Computed values

Task: estimate the DFT (PBEsol) result for SnGe3Si6 in I-4m2.
Answer: conventional cell volume (20 atoms) 440.8 Å³

Q: What does DFT (PBE) give for KNi3Sn5 in P6/mmm?
A: The unit cell volume is 224.2 Å³, the number of atoms in the cell is 9 and the volume per atom is 24.91 Å³.

Q: What does PET-OMAD-S (machine-learned potential) give for wurtzite CdO?
A: The volume of the unit cell (4 atoms) is 64.72 Å³.

Task: estimate the hybrid DFT (HSE06) result for Cs3SO4Br in P-43m.
Answer: conventional cell volume 280.6 Å³ and number of atoms in the cell 9

Q: What does DFT (r2SCAN) give for LiY2Si2 in P4/mbm?
A: The unit cell volume (10 atoms) is 215.9 Å³.

Q: What does MACE-MPA-0 (machine-learned potential) give for FePt2Co6 in C2/m?
A: The cell volume is 221.6 Å³ and the number of formula units Z is 2.

Task: estimate the hybrid DFT (HSE06) result for NaLa2AgTe4 in P2/m.
Answer: volume of the conventional unit cell (Z = 1) 264.6 Å³ and volume per atom 33.07 Å³

Task: estimate the HSEsol result for Y6Co4AgAu in I4/mmm (remark: doubtful).
Answer: unit-cell volume (Z = 2) 497.0 Å³ and volume per atom 20.71 Å³